Within GFN1-xTB (tight binding), C4 Si3 Ti1 (P3m1, #156) is found to have a unit cell volume (8 atoms) of 90.46 Å³. As2 Se1 Te2 (R-3m, #166) was studied in vdW-DF-cx, where its unit cell volume (hexagonal axes, 15 atoms) equals 387.1 Å³ and its volume per atom equals 25.81 Å³. Within r2SCAN+rVV10, Cu1 O2 Pb1 Tl1 (P-1, #2) is found to have a unit cell volume of 197.3 Å³, a number of formula units Z of 2 and a volume per atom of 19.73 Å³. Bi1 Cl6 K3 (P2₁/c, #14) was studied in r2SCAN+rVV10, where its unit cell volume equals 613.4 Å³ and its number of formula units Z equals 2. SrLaPd6Au4 (Immm) was studied in DFT-r2SCAN, where its unit cell volume equals 469.6 Å³ and its number of atoms in the cell equals 24. Within DFT-HSE06, MgAlInHfO6 (R3) is found to have a unit cell volume (hexagonal axes) of 328.5 Å³ and a number of formula units Z of 3. Within DFT-PBEsol, Al1 B2 N3 (P-4m2, #115) is found to have a unit cell volume (12 atoms) of 87.00 Å³ and a volume per atom of 7.250 Å³. Within MS2, α-cobalt metal is found to have a unit cell volume (2 atoms) of 20.80 Å³ and a volume per atom of 10.40 Å³. C1 V3 (P6₃22, #182) was studied in DFT-r2SCAN, where its unit cell volume equals 93.44 Å³ and its number of atoms in the cell equals 8. Within DFT-HSE06, Ga1 Si1 Ti6 (P-6m2, #187) is found to have a unit cell volume (Z = 1) of 125.6 Å³. Within PET-OMAD-S (machine-learned potential), Pd2 Ta3 (I4/mmm, #139) is found to have a unit cell volume (Z = 2) of 164.3 Å³. Hf1 Ni2 Zr3 (P4mm, #99) was studied in DFT-PBEsol, where its unit cell volume equals 106.7 Å³ and its number of formula units Z equals 1. Rb2InAsBr6 (R-3) was studied in PET-OMat-S (machine-learned potential), where its unit cell volume (hexagonal axes) equals 1127 Å³ and its number of atoms in the cell equals 30. Al3 Cu1 (I4/mmm, #139) was studied in DFT-PBE, where its unit cell volume (Z = 2) equals 121.6 Å³. Within DFT-PBEsol, chalcopyrite lithium aluminum ditelluride is found to have a unit cell volume of 472.6 Å³, a number of formula units Z of 4 and a volume per atom of 29.54 Å³. Cu1 Ni1 Zr4 (I422, #97) was studied in MS-PBEl, where its unit cell volume (12 atoms) equals 222.5 Å³. Nb₂AlC MAX phase (P6₃/mmc, #194) was studied in MACE-MPA-0 (machine-learned potential), where its unit cell volume (Z = 2) equals 118.3 Å³. Within PET-OMat-S (machine-learned potential), Ba2 Ir3 Pt1 (Cm, #8) is found to have a unit cell volume (24 atoms) of 509.9 Å³. Within r2SCAN+rVV10, As1 Li1 O4 Zn1 (I-4, #82) is found to have a unit cell volume (Z = 2) of 176.0 Å³. RbTe (P-62m) was studied in DFT-PBEsol, where its unit cell volume equals 546.5 Å³ and its number of atoms in the cell equals 12. Within DFT (LDA), Hg2AsI2 (P-1) is found to have a unit cell volume (Z = 2) of 311.6 Å³ and a volume per atom of 31.16 Å³. Within PET-MAD-S 1.6 (machine-learned potential), Cu2 Hf1 Si4 Zr1 (P4mm, #99) is found to have a unit cell volume of 121.9 Å³ and a number of formula units Z of 1. Within r2SCAN+rVV10, Y6PoO12 (R-3) is found to have a unit cell volume (hexagonal axes) of 789.4 Å³ and a number of formula units Z of 3. Co1 Cs1 Na1 O2 (Cccm, #66) was studied in PBE+U, where its unit cell volume (Z = 8) equals 687.2 Å³. Hf1 Ni4 Si4 Ti2 Zr1 (Cm, #8) was studied in DFT-PBEsol, where its unit cell volume (24 atoms) equals 342.3 Å³. Within r2SCAN+U, Ag2 Cr1 O2 (P-3m1, #164) is found to have a unit cell volume (Z = 1) of 65.40 Å³. Within DFT-r2SCAN, Al4 Pb1 S1 Sb4 (R3m, #160) is found to have a unit cell volume (hexagonal axes, 30 atoms) of 917.6 Å³. Ag5 Se1 Te2 (C2/c, #15) was studied in r2SCAN+rVV10, where its unit cell volume equals 806.4 Å³ and its number of formula units Z equals 4. Within EAM (force field), Ag9Cu (C2/m) is found to have a unit cell volume (Z = 2) of 331.7 Å³. Within DFT-PBE, rock-salt yttrium monoselenide (Fm-3m, #225) is found to have a unit cell volume (Z = 4) of 192.1 Å³. As3 Cu1 Si17 (Pm, #6) was studied in DFT-r2SCAN, where its unit cell volume equals 434.7 Å³ and its number of formula units Z equals 1. Within optB86b-vdW, Ca1 O2 Se1 (P3, #143) is found to have a unit cell volume (Z = 3) of 214.7 Å³.